Calculated properties

orthorhombic Co$_2$Ag$_3$Cu$_3$ in Amm2 by r2SCAN => electronic DOS in a window of about ±0.2 eV centered on the Fermi energy 0.439 states/eV per atom, degree of spin polarisation around E$_F$ -36.72 %, maximum atom-resolved spin moment 1.787 Bohr magnetons
cubic YScAuAg in F$\bar{4}$3m by LDA (VWN) => electronic DOS in a window of about ±0.2 eV centered on the Fermi energy 0.777 states/eV per atom, ⟨v$_F$⟩ 3.957 10⁵ m/s